Computed values

Within r2SCAN, Li5Cr3O8 in F222 is found to have a crystal density of 3.97 g/cm^3, an E$_{hull}$ (compound itself excluded from the hull) of 23 meV atom⁻¹, an energy of cohesion of 4.86 eV per atom and a total DOS at the Fermi energy of 0.24 per eV per atom.

LiMnO$_4$ in Cmcm was studied in r2SCAN, where its crystal density equals 2.93 g/cm^3 and its energy of cohesion equals 4.20 eV per atom.

Within r²SCAN+rVV10, CaPtP in P6$_3$/mmc is found to have a crystal density of 7.48 g/cm^3, an E$_{hull}$ (compound itself excluded from the hull) of 31 meV atom⁻¹, an energy of cohesion of 5.20 eV per atom and a total DOS at the Fermi energy of 0.47 per eV per atom.

Ba2VSi2O8 in P4bm was studied in r²SCAN+U, where its crystal density equals 4.48 g/cm^3 and its E$_{hull}$ (compound itself excluded from the hull) equals -11 meV atom⁻¹.

Within r2SCAN, Li$_{12}$O$_5$N$_2$ in Pmmm is found to have a crystal density of 1.98 g/cm^3 and an energy of cohesion of 3.83 eV per atom.

CsLaSe$_2$ in R$\bar{3}$m was studied in r²SCAN+rVV10, where its crystal density equals 4.99 g/cm^3, its E$_{hull}$ (compound itself excluded from the hull) equals -126 meV atom⁻¹ and its energy of cohesion equals 4.70 eV per atom.

FeSiO3(OH) in Pm was studied in r2SCAN, where its crystal density equals 4.38 g/cm^3, its E$_{hull}$ (compound itself excluded from the hull) equals 179 meV atom⁻¹ and its energy of cohesion equals 5.23 eV per atom.

Within r²SCAN+U, NaFeO2 in Fd-3m is found to have a crystal density of 4.40 g/cm^3. Experimentally, NaFeO2 (phase not stated) has a density of 4.05 g/cm³.

Within r2SCAN, CrCsO2 in Pnma, orthorhombic is found to have a crystal density of 4.79 g/cm^3, an E$_{hull}$ (compound itself excluded from the hull) of 147 meV atom⁻¹, an energy of cohesion of 4.35 eV per atom and a total DOS at the Fermi energy of 0.22 per eV per atom.

TlICl in P4/nmm was studied in r²SCAN+rVV10, where its crystal density equals 5.89 g/cm^3 and its energy of cohesion equals 2.46 eV per atom.

Within r2SCAN, Cs$_2$RuAsH$_6$ in Imm2 is found to have a crystal density of 4.18 g/cm^3 and an energy of cohesion of 2.68 eV per atom.

Within r2SCAN, Ag$_3$Hg(PO$_4$)$_2$ in C2/m is found to have a crystal density of 6.64 g/cm^3, an energy of cohesion of 4.09 eV per atom and a total DOS at the Fermi energy of 0.315 per eV per atom.

MnCrVO$_6$ in P4$_2$nm was studied in r²SCAN+U, where its crystal density equals 4.89 g/cm^3 and its E$_{hull}$ (compound itself excluded from the hull) equals 42 meV atom⁻¹.

InZr2F9 in P321 was studied in PBE, where its crystal density equals 3.05 g/cm^3, its E$_{hull}$ (compound itself excluded from the hull) equals -6 meV atom⁻¹ and its energy of cohesion equals 5.48 eV per atom.

KMgVO$_4$ in I$\bar{4}$ was studied in r2SCAN, where its crystal density equals 2.44 g/cm^3 and its energy of cohesion equals 5.30 eV per atom.

Within PBE, GdIr$_4$B$_4$ in P4$_2$/n is found to have a crystal density of 13.81 g/cm^3, an E$_{hull}$ (compound itself excluded from the hull) of -54 meV atom⁻¹, an energy of cohesion of 7.01 eV per atom and a total DOS at the Fermi energy of 0.25 per eV per atom.

Within r²SCAN+rVV10, KBr$_3$ in C2/c is found to have a crystal density of 3.34 g/cm^3, an E$_{hull}$ (compound itself excluded from the hull) of 29 meV atom⁻¹ and an energy of cohesion of 2.35 eV per atom.

RbLiS in P4/nmm was studied in r2SCAN, where its crystal density equals 2.93 g/cm^3, its E$_{hull}$ (compound itself excluded from the hull) equals -29 meV atom⁻¹ and its energy of cohesion equals 3.15 eV per atom.

K$_4$CuCl$_3$ in Pm$\bar{3}$m was studied in r²SCAN+rVV10, where its crystal density equals 2.15 g/cm^3, its E$_{hull}$ (compound itself excluded from the hull) equals 201 meV atom⁻¹ and its energy of cohesion equals 2.98 eV per atom.

Within r2SCAN, Tl$_2$MgHgF$_6$ in Fm$\bar{3}$m is found to have a crystal density of 7.93 g/cm^3, an E$_{hull}$ (compound itself excluded from the hull) of 12 meV atom⁻¹ and an energy of cohesion of 3.55 eV per atom.

Within r2SCAN, C11b FeAl$_2$ is found to have a crystal density of 4.81 g/cm^3, an energy of cohesion of 4.21 eV per atom and a total DOS at the Fermi energy of 0.01 per eV per atom.

Within r2SCAN, LiGdS$_2$ in I4$_1$/amd is found to have a crystal density of 4.47 g/cm^3, an E$_{hull}$ (compound itself excluded from the hull) of -29 meV atom⁻¹ and an energy of cohesion of 4.95 eV per atom.

Within r²SCAN+rVV10, NaAg(NO$_3$)$_2$ in R$\bar{3}$ is found to have a crystal density of 3.47 g/cm^3, an E$_{hull}$ (compound itself excluded from the hull) of 4 meV atom⁻¹ and an energy of cohesion of 3.79 eV per atom.

cubic quadruple perovskite CdMn$_7$O$_{12}$ was studied in r2SCAN, where its crystal density equals 5.75 g/cm^3, its E$_{hull}$ (compound itself excluded from the hull) equals 22 meV atom⁻¹, its energy of cohesion equals 4.87 eV per atom and its total DOS at the Fermi energy equals 0.13 per eV per atom.